compound & space group & case & functional & remark & result \\
\hline
ordered Hf₀.₅Zr₀.₅O₂ & #7 & silicon at the hafnium position neighboring silicon at the hafnium position, ordered alloy structure & HSE06 hybrid DFT & the host may rearrange around Si_Hf–Si_Hf(+2) & transition level ε(2+/+) measured from the VBM 0.73 eV; transition level ε(2+/+) measured down from the CBM 4.85 eV \\
KCmSiSe4 & P21 & - & r²SCAN+rVV10 & - & mean atomic volume 27.9 Å^3/atom \\
Rb3AlAs2 & Ibam & - & r²SCAN+rVV10 & - & c-axis hole effective mass 0.67 mₑ; hole effective mass along a 0.67 mₑ; hole effective mass along [010] 7.1 mₑ \\
Mg₃MnS₄ & #215 & - & r2SCAN meta-GGA & without LO-TO splitting & highest phonon wavenumber at q = 0 (without LO–TO splitting) 337 cm-1 \\
CoGeTe3 & R-3 & at 300 K & r²SCAN+rVV10 & - & median group velocity v_g of the heat carriers in the direction of maximum thermal conductivity 2.1 km/s; median phonon scattering time for heat-carrying modes in the direction of best heat conduction 46 ps \\
CsPb₂NpCl₈ & #2 & - & r²SCAN+U & - & width of the fully spin-polarized energy window below the VBM 1.59 eV; onset of opposite-spin states above the bottom of the conduction band 0.03 eV \\
CaAu₃Ga & #205 & dilute Mn impurity & r2SCAN meta-GGA & it replaces Ca; with a chemical potential of -2.49 eV for the replaced atom & solution energy relative to the elemental solute -0.34 eV \\
CeMnIrO₆ & #163 & - & r²SCAN+U & - & calculated band gap in the semiconducting spin channel 1.74 eV \\
ordered Sn₀.₇₅Ge₀.₂₅S & #146 & - & r²SCANh, of the electrons alone, at long wavelengths & - & index of refraction (n) 3.035; optical birefringence 0.047 \\
CuHf on amorphous Al2O3 & - & - & r2SCAN meta-GGA & a learned potential made the glass; this method failed a lab check: effective work function on HfO₂ & effective work function 3.71 eV \\
Sc5RuPt4 & P4/mmm & - & r2SCAN meta-GGA & - & Drude plasma frequency 5.79 eV; rms band velocity at the Fermi level 7.07 ×10⁵ m/s; figure of merit ρ_0λ 11.0 ×10⁻¹⁶ Ω m²; lowest plasma frequency ω_p 5.59 eV; ω_p,max 6.16 eV; resistivity scaling figure of merit ρλ for the best axis 10.5 ×10⁻¹⁶ Ω m² \\
Ru2AlSi2 & I4/mmm & - & r2SCAN meta-GGA & - & site magnetic moment (max.) 0.47 μ_B; magnetization 0.18 T; Fermi-level spin polarization magnitude 100 %; energy gain of the FM state over the most stable alternative spin configuration 6.6 meV per magnetic atom \\